Calculated properties

With PBEsol+DMFT, we obtain for Mo2Ta (space group Fd-3m) an electronic heat capacity coefficient γ of 8.979 mJ/(mol K²).

With r²SCAN+rVV10, we obtain for BaScBi2 (space group C2/m) an energy above hull of 91 meV/atom, a cohesive energy of 3.78 eV/atom, a states at Fermi level of 0.28 per eV per atom, an unenhanced Sommerfeld coefficient of 2.60 mJ/(mol K²), a density of 6.98 g/cm³ and a formation energy with spin-orbit coupling of -0.882 eV/atom.

Calculations on Pd3RhSr2Ge4 (space group P-4m2) with r²SCAN yield an energy above hull of 42 meV/atom, a cohesive energy of 4.40 eV/atom, a states at Fermi level of 0.55 per eV per atom, an unenhanced Sommerfeld coefficient of 12.9 mJ/(mol K²) and a density of 7.57 g/cm³.

With r²SCAN, we obtain for InPt2Pr2 (space group P4/mbm) (remark: 4f levels left out) an energy above hull of 33 meV/atom, a states at Fermi level of 0.61 per eV per atom, an unenhanced Sommerfeld coefficient of 7.25 mJ/(mol K²), a density of 10.78 g/cm³ and a formation energy with spin-orbit coupling of -1.074 eV/atom.

With r²SCAN, we obtain for Ca2BN2 (space group I4/mmm) an energy above hull of 102 meV/atom, a cohesive energy of 5.11 eV/atom, a states at Fermi level of 0.31 per eV per atom, an unenhanced Sommerfeld coefficient of 3.70 mJ/(mol K²) and a density of 2.18 g/cm³.

Calculations on Sc4Sb2PS (space group P2/m) with r²SCAN yield an energy above hull of 60 meV/atom, a cohesive energy of 4.93 eV/atom, a states at Fermi level of 0.31 per eV per atom, an unenhanced Sommerfeld coefficient of 5.92 mJ/(mol K²), a density of 4.67 g/cm³ and a formation energy with spin-orbit coupling of -1.484 eV/atom.

With r²SCAN, we obtain for IrCoCr2 (space group P4/mmm) an energy above hull of 105 meV/atom, a cohesive energy of 4.73 eV/atom, a states at Fermi level of 0.98 per eV per atom, an unenhanced Sommerfeld coefficient of 9.28 mJ/(mol K²), a density of 11.61 g/cm³ and a formation energy with spin-orbit coupling of -0.024 eV/atom.

Calculations on spinel In5CuS8 with r²SCAN yield a vibrational entropy (50 K) of 53 J/(mol K), a vibrational entropy (100 K) of 154 J/(mol K), a vibrational entropy (200 K) of 326 J/(mol K), a vibrational entropy (298 K) of 449 J/(mol K), a vibrational entropy (600 K) of 683 J/(mol K) and a vibrational entropy (1000 K) of 860 J/(mol K).

Calculations on ZnNi7 (space group Fm-3m) with PBEsol+DMFT yield an electronic heat capacity coefficient γ of 102.08 mJ/(mol K²).

With r²SCAN, we obtain for Ni2GaAl (space group P4/mmm) a lowest optical phonon at the zone centre (negative if imaginary) of 160.6 cm⁻¹, a mean linear thermal expansion coefficient at 300 K of 12.93 10⁻⁶/K, a mean Grüneisen parameter at 300 K of 2.116, a heat capacity at constant pressure at 300 K of 94.92 J/(mol K) and an entropy at 298.15 K of 117.36 J/(mol K).

Calculations on YPdAuIn (space group F-43m) with r²SCAN yield an energy above hull of 41 meV/atom, a cohesive energy of 4.32 eV/atom, a states at Fermi level of 0.47 per eV per atom, an unenhanced Sommerfeld coefficient of 4.48 mJ/(mol K²), a density of 10.47 g/cm³ and a formation energy with spin-orbit coupling of -0.812 eV/atom.

With r²SCAN+rVV10, we obtain for SnGe2As3 (space group C2/m) an isochoric heat capacity (50 K) of 48.0 J/(mol K), an isochoric heat capacity (100 K) of 94.8 J/(mol K), an isochoric heat capacity (200 K) of 130.8 J/(mol K), an isochoric heat capacity (298 K) of 140.4 J/(mol K), an isochoric heat capacity (600 K) of 147.6 J/(mol K) and an isochoric heat capacity (1000 K) of 148.8 J/(mol K).